monoclinic AgHg$_2$TcF$_6$ (space group P2/m); r²SCAN; site-projected magnetic moment of Tc: 1.64 μ_B
orthorhombic LaBiSb (space group Cmcm); r2SCAN+rVV10; σ$_{abs}$/V for a small spherical nanoparticle in water at λ = 400–700 nm: 14 μm²/μm³; σ$_{abs}$/V for a small spherical nanoparticle in water at λ = 700–1350 nm: 7.0 μm²/μm³
CuInSe2 (space group P-4m2); r2SCAN+rVV10; Bader volume averaged over Cu sites: 15.5 Å3; Bader volume averaged over In sites: 21.1 Å3; Bader volume averaged over Se sites: 30.2 Å3
cubic calcium fluoride; HSEsol; static dielectric constant κ: 7.2 [expt.: static permittivity 6.61 (fluorite, at radio frequency)]
tetragonal YBi$_2$O$_4$Br (space group P4/mmm), electron transport; r2SCAN with spin–orbit coupling; Seebeck coefficient S at T = 900 K and doping concentration 1e+18 cm⁻³: -491 μV K⁻¹; Seebeck coefficient S at T = 900 K and doping concentration 1e+19 cm⁻³: -296 μV K⁻¹; Seebeck coefficient S at T = 900 K and doping concentration 1e+20 cm⁻³: -124 μV K⁻¹
KPrO2 (space group R-3m); HSE; high-frequency dielectric constant: 3.34; optical index n: 1.83; optical birefringence: 0.173; sub-bandgap reflectance: 0.086; α$_e$: 7.61 Å³ per formula unit
Cs2CeAcS4 (space group P2/m); HSE; computed E$_g$ (direct): 3.06 eV
Mg4RhPtSi2 (space group P-6m2); r²SCAN; interband ε$_2$ at 3 eV: 11; interband ε$_2$ at 5 eV: 7.8
hexagonal Sc$_3$O (space group P6$_3$/mcm); DFT-LDA (remark: doubtful: the average over energy may be far from the value at the Fermi level itself, and can even change the other way); DOS within ~0.2 eV of E$_F$: 1.074 states/eV per atom
tetragonal bismuth oxyfluoride (BiOF) (space group P4$_1$22); a fit to the RPA's screening (on r2SCAN's bands); range-separation parameter: 1.21 Å⁻¹
rhombohedral FrIBr$_2$ (space group R-3m); r2SCAN+rVV10; main component V$_{zz}$ of the EFG tensor at Br: 47.3 ×10²¹ V/m²; EFG asymmetry (Br): 0.00; magnitude of the Br quadrupole coupling constant: 353 MHz; frequency of the uppermost Br NQR line: 177 MHz
rhombohedral ZnAlPSe (space group R3m), carbon dopant on a phosphorus site, in the growth limit that most favours this defect; r2SCAN with HSE06 band edges; E$_{form}$ at the VBM (q = 0): 2.64 eV; E$_{form}$ at the VBM (q = -1): 2.73 eV
tetragonal Cs$_4$UO$_5$ (space group I4/m); r2SCAN shifted to the HSE06 gap; n$_o$(589 nm): 1.88; refractive index along the c axis at 589 nm: 1.87
cubic vanadium-gallium (V$_3$Ga) (space group Pm-3n), cell parameters taken from Nb$_3$Ga; HISS; DOS within ~0.2 eV of E$_F$: 0.283 states/eV per atom; spin polarization P close to the Fermi level: 28.16 %; maximum spin magnetic moment on a single atom: 1.857 μ_B
tetragonal Mg$_7$Au$_2$In (space group I4/mmm); r²SCAN; interband ε$_2$ at 3 eV: 7.9; interband ε$_2$ at 5 eV: 1.8
monoclinic CrNbSe$_4$ (space group P2/m); r2SCAN+rVV10; shear modulus G: 19.0 GPa; E-modulus: 48.2 GPa; ν: 0.27; volumetric mass density: 5.71 g cm⁻³; bulk modulus: 30.9 GPa; universal anisotropy index A^U: 4.7
rhombohedral Ba$_7$Zr(BO$_3$)$_6$ (space group R-3), potassium dopant on a barium site, Wyckoff position 18f (0.04, 0.47, 0.31), at the chemical potential limit most favorable to the defect; r2SCAN with HSE06 band edges (remark: further charges may be stable); E$_{form}$ at the VBM (q = 0): 1.05 eV; E$_{form}$ at the VBM (q = -1): 2.48 eV
hexagonal cesium auride (CsAu) (space group P6$_3$/mmc); r²SCAN; formation enthalpy: -0.24 eV/atom
rhombohedral KNdS$_2$ (space group R-3m), chlorine dopant on a sulfur site; HSE (remark: 4f levels left out); (1+/0) donor level above the valence band: 3.07 eV; donor ionization energy (1+/0): 0.06 eV
hexagonal BaAuSi (space group P6$_3$/mmc), (10-12) face; r²SCAN; surface energy γ: 0.63 J/m^2
Sr-terminated SrVO$_3$(001) (cubic perovskite type) with a Sb(0001) overlayer; r2SCAN+rVV10; work of separation: 0.68 J/m^2; work of adhesion W$_{ad}$ (at most 2γ_metal): 0.60 J/m^2; Young's contact angle: 0 °
Gd$_3$Si$_5$/Si(111) metal-semiconductor junction; r²SCAN; interfacial energy: 0.281 J/m^2
calcium magnesium orthosilicate olivine; RPBE; second-order elastic constant C$_{33}$: 194 GPa; second-order elastic constant C$_{44}$: 51.3 GPa; second-order elastic constant C$_{66}$: 45.7 GPa
orthorhombic C$_5$H$_6$MnN$_8$ (space group Fdd2); r2SCAN+rVV10; n(H 1s) per atom summed over filled states: 0.6; hydrogen 1s band centre (filled states only, valence band top at zero): -6.63 eV